DFT results

crystal & symmetry & system & functional & result & measured \\
\hline
trigonal InSnSe$_{3}$ & P$\bar{3}$1m, #162 & atomically thin sheet, 2-layer & rVV10 & cleavage energy 0.3 J/m² & - \\
triclinic C$_{20}$H$_{10}$N$_{4}$O$_{2}$ & P$\bar{1}$, #2 & - & r2SCAN+rVV10 shifted to the HSE06 gap & theoretical onset above band gap 0.01 eV; onset of direct absorption at 10 per μm 1.93 eV; efficiency of an ideal solar cell 0.5 μm thick by direct absorption 18.8 % & - \\
SrZn2Ti2O7 & Imm2 & - & r2SCAN meta-GGA & mean electron mass 3.70 electron masses & - \\
rhombohedral SrMn(SeO$_{4}$)$_{2}$ & R$\bar{3}$, #148 & - & r2SCAN+U & energy above hull 81 meV/atom; density 4.48 g/cm³ & - \\
tetragonal AgTlSiSe$_{4}$ & I$\bar{4}$, #82 & - & DFT (PBEsol) & elastic constant C13 24.53 GPa; elastic constant C33 43.92 GPa; elastic constant C44 20.94 GPa; Poisson's ratio (Hill average) 0.277; longitudinal speed of sound in a polycrystal 3.030 km/s; transverse speed of sound in a polycrystal 1.683 km/s & - \\
monoclinic Ca$_{5}$Si$_{2}$N$_{6}$ & C2/m, #12 & S incorporated on the N sublattice, most favourable growth environment for this defect, position 4i, (x, y, z) = (0.36, 0, 0.07) & r2SCAN with HSE06 band edges & formation energy with Fermi level in mid gap 2.00 eV & - \\
orthorhombic ZnSiO$_{3}$ & Cmme, #67 & - & r2SCAN+U, scaled to measurement & energy of Mn²⁺'s emission from r2SCAN+U 2.04 eV & - \\
TaTiCo3Cu & R3m & - & EAM (force field) & volume 13 Å³ per atom & - \\
cubic SiO$_{2}$(100) slab & Fd$\bar{3}$m, #227 & outermost layer half a layer of O, subsurface Si, from the bulk band edges & r2SCAN meta-GGA & surface ionization energy 7.4 eV & SiO2 (amorphous): surface ionisation energy = 9.4 eV \\
monoclinic Cs$_{3}$BaZrSbTe$_{3}$ & P2$_{1}$/c, #14 & - & r2SCAN meta-GGA & energy of formation -1.2 eV per atom & - \\
SrCoOSe & P63mc & - & r2SCAN meta-GGA & rms displacement at 298 K (Se, c) 0.096 Å; rms displacement at 298 K (Se, perpendicular to c) 0.091 Å & - \\
triclinic SrBi$_{6}$O$_{4}$(PO$_{4}$)$_{4}$ & P$\bar{1}$, #2 & Sr vacancy defect & r2SCAN with HSE06 band edges & zero phonon line (electron capture at charge -1) 3.89 eV; relaxation energy (electron capture at charge -1) 1.47 eV; mean phonon energy (electron capture at charge -1) 66 meV; classical barrier to nonradiative capture (electron capture at charge -1) 1.00 eV; emission peak if radiative (electron capture at charge -1) 2.42 eV; emission width at 300 K (electron capture at charge -1) 0.79 eV & - \\
tetragonal Fe$_{5}$Si$_{2}$B & I4/mcm, #140 & - & r2SCAN meta-GGA & bulk modulus 187 GPa & - \\
monoclinic hafnium oxide (10$\bar{1}$)/trigonal CaMg$_{2}$As$_{2}$ (10$\bar{1}$1) & - & - & r2SCAN+rVV10 & work of separation 1.34 J/m²; shortest distance across 1.89 Å; interface dipole 0.47 eV & - \\
trigonal Mg$_{5}$CrAs$_{4}$ & P$\bar{3}$m1, #164 & - & r2SCAN+rVV10 & largest atomic moment 3.46 μB; magnetisation 0.02 T; size of the spin polarisation at Fermi level 27 %; lead of parallel spins over the best other order -168 meV per magnetic atom & - \\
Ta4CuP & P4/mcc & - & r2SCAN meta-GGA & states at the Fermi level 0.68 per eV per atom & - \\